Calculated properties

With HSE12s, we obtain for ScY3C2 [R-3m] a cell volume V (hexagonal axes) of 782.2 Å³ and a number of formula units Z of 6.
With r²SCAN, we obtain for CuNi3Co3 [P4/nmm] a cell volume V of 150.4 Å³, a number of formula units Z of 2 and a volume per atom of 10.74 Å³.
With r²SCAN, we obtain for BeSrSi2N4 [P-62c] a cell volume V (Z = 2) of 192.6 Å³.
Calculations on TiGaScZnO6 [P2/m] with r²SCAN yield a cell volume V (Z = 2) of 228.4 Å³ and a volume per atom of 11.42 Å³.
With r²SCAN, we obtain for Ni3YP2 [Pmmn] a cell volume V (36 atoms) of 479.9 Å³.
Calculations on Mg3Hg2ZnSe6 [P3m1] with rVV10+SOC yield a cell volume V of 331.3 Å³, a number of atoms in the cell of 12 and a volume per atom of 27.61 Å³.
Calculations on Zn3MgSe4 [Pm] with r²SCAN+D3(BJ)-ATM yield a cell volume V of 186.7 Å³, a number of formula units Z of 1 and a volume per atom of 23.34 Å³.
With r²SCAN+rVV10, we obtain for PuNa2KI6 [R3] a cell volume V (hexagonal axes) of 1234 Å³ and a number of formula units Z of 3.
With HSE06+D3, we obtain for YSb15Br48 [Cm] a cell volume V of 4017 Å³ and a number of atoms in the cell of 128.
With PBEsol, we obtain for NiTiSi2 [P4/mmm] a cell volume V (4 atoms) of 49.72 Å³.
With HSEsol, we obtain for PtPS [P21/c] a cell volume V of 205.7 Å³ and a number of atoms in the cell of 12.
With r²SCAN, we obtain for Pt2Ni3 [Fdd2] a cell volume V of 510.0 Å³ and a number of atoms in the cell of 40.
With LDA, we obtain for AlW3C2 [P63/mmc] a cell volume V of 144.7 Å³ and a number of formula units Z of 2.
With r²SCANh, we obtain for CdYb2S4 thiospinel a cell volume V (Z = 8) of 1367 Å³.
Calculations on FeMnCu3S4 [I-42m] with r²SCAN yield a cell volume V (Z = 4) of 627.5 Å³.
With MACE-MPA-0 (machine-learned potential), we obtain for Ag [Im-3m] a cell volume V of 36.53 Å³ and a number of atoms in the cell of 2.
Calculations on Ga2InAuLa [Imm2] with r²SCAN yield a cell volume V of 221.5 Å³ and a number of atoms in the cell of 10.
With r²SCAN, we obtain for NiBi2SrSe5 [P21/m] a cell volume V (Z = 8) of 2039 Å³ and a volume per atom of 28.32 Å³.
Calculations on bismuth dioxide [I41/amd] with TPSS yield a cell volume V (12 atoms) of 215.1 Å³ and a volume per atom of 17.93 Å³.
Calculations on Hf2S3Te [C2/m] with r²SCAN+D3(BJ) yield a cell volume V of 585.8 Å³ and a number of formula units Z of 4.
With PBEsol, we obtain for Zn5Mg3O8 [Pm] a cell volume V (16 atoms) of 189.7 Å³.
Calculations on ReCl3 [R-3m] with PET-MAD (a learned potential that was trained on r²SCAN), at its own relaxed structure and not DFT's yield a cell volume V (hexagonal axes) of 1953 Å³ and a number of formula units Z of 18.
With r²SCAN, we obtain for Y3Ge2 [P4/mbm] a cell volume V of 245.1 Å³ and a number of formula units Z of 2.
Calculations on RbB2F7 [C2] with r²SCAN yield a cell volume V (Z = 2) of 318.6 Å³.
With PBE+D3(BJ), we obtain for Sn4ZrS10 [P-3m1] a cell volume V of 335.4 Å³ and a number of formula units Z of 1.
With r²SCAN, we obtain for BaLiAs [P4/nmm] a cell volume V (Z = 2) of 158.0 Å³ and a volume per atom of 26.33 Å³.
With r²SCAN, we obtain for copper gallium telluride [I41/amd] a cell volume V (Z = 4) of 362.1 Å³.
Calculations on scheelite-type zirconium silicate with r²SCAN yield a cell volume V (24 atoms) of 236.4 Å³.
With PBE, we obtain for columbite-type tin dioxide a cell volume V (Z = 4) of 147.0 Å³.
With r²SCAN+U+rVV10, we obtain for CH7ClCuN2O6 [Pnma] a cell volume V (Z = 4) of 686.2 Å³.
With MACE-MPA-0 (machine-learned potential), we obtain for Hf3C [Immm] a cell volume V of 144.2 Å³, a number of formula units Z of 2 and a volume per atom of 18.02 Å³.
With r²SCAN+rVV10, we obtain for SrAg2SiSe4 [I-42m] a cell volume V (Z = 2) of 393.2 Å³ and a volume per atom of 24.57 Å³.